Computed values

With PET-OMat-S (machine-learned potential), we obtain for trigonal rubidium hafnium chloride (space group P-3m1) a lowest optical phonon at the zone centre (negative if imaginary) of 17.34 cm⁻¹.
Calculations on Ga2Al2Sn (space group P4/mbm) with r²SCAN yield a permittivity at 633 nm (ε1) of -56 and a permittivity at 633 nm (ε2) of 20.
With r²SCAN, we obtain for orthorhombic Hf<sub>3</sub>AlC (space group Cmcm) a formation energy of -0.7 eV per atom.
With r²SCAN, we obtain for tetragonal Ta<sub>2</sub>MnPd<sub>9</sub> (space group P4/mmm) a states at the Fermi level of 0.21 per eV per atom.
With r2SCAN+U, we obtain for triclinic BiMnO(AsO<sub>4</sub>) (space group P-1) (at 300 K) a lattice thermal conductivity (a) of 3.1 W/(m K), a lattice thermal conductivity (b) of 3.1 W/(m K) and a lattice thermal conductivity (c) of 2.7 W/(m K).
With r2SCAN+D3, we obtain for BaMgF4 (space group Cmc21) a bulk modulus of 61 GPa. Measurements on BaMgF4 (Cmc21) find a bulk modulus of 60.65 GPa (orthorhombic, 293 K, adiabatic, Hill average of single-crystal constants, ultrasonic pulse).
With r2SCAN+rVV10, we obtain for orthorhombic Na<sub>2</sub>HI (space group Cmcm) a bulk modulus of 19 GPa.
Calculations on MgHfRuCu (space group F-43m) with PET-MAD-S 1.6 (machine-learned potential) yield a lowest optical phonon at the zone centre (negative if imaginary) of 153.7 cm⁻¹.
With r2SCAN shifted to the HSE06 gap, we obtain for monoclinic VCrAl (space group C2/m) a calculated onset above band gap of 0.16 eV, an onset of direct absorption at 10 per μm of 0.99 eV, a direct absorption at 589 nm of 55 per μm and an efficiency of an ideal solar cell 0.5 μm thick by direct absorption of 17.8 %.
With r²SCAN, we obtain for orthorhombic BaSm<sub>2</sub>ZnO<sub>5</sub> (space group Pnma) a field gradient Vzz (Ba) of 11.8 ×10²¹ V/m², a field gradient's asymmetry (Ba) of 0.19, a quadrupole coupling size (Ba) of 67.5 MHz, a highest NQR line (Ba) of 33.9 MHz, a field gradient Vzz (Zn) of 3.76 ×10²¹ V/m² and a field gradient's asymmetry (Zn) of 0.13.
Calculations on Sc on Mg's site in YMgAlSe4 (space group Imma) (in the growth that favours it most) with r2SCAN+rVV10 with HSE06 band edges (remark: Its formation energy is below zero at every Fermi level, so either the crystal takes up this defect in bulk, or a competing phase that would limit it isn't listed) yield a formation energy with Fermi level in mid gap of -0.99 eV.
Calculations on C substituting for N (C<sub>N</sub>) in cubic Zn<sub>4</sub>P<sub>6</sub>ON<sub>12</sub> (space group I-43m) (in equilibrium with the phases into which the crystal would decompose) with r2SCAN with HSE06 band edges yield a formation energy with Fermi level in mid gap of 2.41 eV.
Calculations on Al1 Co1 F5 (space group C2/m, No. 12) with r2SCAN+U yield a density of 3.69 g/cm³.
With r2SCAN+rVV10, we obtain for monoclinic Rb<sub>3</sub>Ac<sub>2</sub>ScTe<sub>6</sub> (space group C2/m) a calculated least direct gap of 2.13 eV and a calculated band gap with spin-orbit coupling of 1.51 eV.
With r²SCAN, we obtain for tetragonal TiPdPt<sub>14</sub> (space group P4/mmm) an electrons per atom (filled shells, Ti 3d) of 2.7, a band centre from the Fermi level (filled shells, Ti 3d) of -3.05 eV, an electrons per atom (filled shells, Pd 4d) of 9.2, a band centre from the Fermi level (filled shells, Pd 4d) of -2.94 eV, an electrons per atom (filled shells, Pt 5d) of 8.9 and a band centre from the Fermi level (filled shells, Pt 5d) of -3.44 eV.
With r2SCAN+rVV10, we obtain for the 237Np Mössbauer spectrum of monoclinic K<sub>3</sub>NpSn<sub>2</sub>Se<sub>6</sub> (space group C2/m) an isomer shift against NpAl2 (Np) of -2 mm/s.
With r2SCAN with spin–orbit coupling, we obtain for C12H8FeN10 (space group C2/m) a undoped Seebeck coefficient with scattering by density of states (900 K) of 733 μV/K.
With r2SCAN with HSE06's shift, we obtain for non-crystalline 52.8Al<sub>2</sub>O<sub>3</sub>–32.4B<sub>2</sub>O<sub>3</sub>–14.8SiO<sub>2</sub> (mol%) (remark: a learned potential made the glass) a calculated Tauc gap of 6.600 eV and a refractive index at 633 nm of 1.603.
Calculations on orthorhombic MgCd<sub>2</sub>O<sub>3</sub> (space group Cmc2<sub>1</sub>) with r²SCAN yield a static dielectric constant of 9.
With r2SCAN+rVV10, we obtain for non-crystalline 39ZrO<sub>2</sub>–35TiO<sub>2</sub>–26SiO<sub>2</sub> (mol%) (remark: a learned potential made the glass) a density of 4.06 g/cm³.
Calculations on orthorhombic V<sub>2</sub>Fe<sub>3</sub>Zn<sub>2</sub> (space group Cmmm) with r²SCAN yield a plasma frequency of 2.86 eV, a rms Fermi velocity of 2.90 ×10⁵ m/s, a resistivity times mean free path of 21.7 ×10⁻¹⁶ Ω m², a lowest plasma frequency of 1.18 eV, a highest plasma frequency of 3.62 eV and a resistivity times mean free path along best axis of 15.7 ×10⁻¹⁶ Ω m².
Calculations on hexagonal Ti<sub>2</sub>Fe<sub>3</sub>Ge (space group P6<sub>3</sub>/mmc) with r²SCAN yield a formation energy of -0.4 eV per atom.
With B1WC, we obtain for rhombohedral Sc<sub>3</sub>InAlN<sub>5</sub> (space group R3m) a calculated smallest direct gap of 2.817 eV.
Calculations on monoclinic Ta<sub>2</sub>PtSe<sub>7</sub> (space group C2/m) with r2SCAN+rVV10 yield a nearest neighbours (Ta–Se) of 2.49 Å, a nearest neighbours (Pt–Se) of 2.50 Å and a nearest neighbours (Se–Se) of 2.62 Å.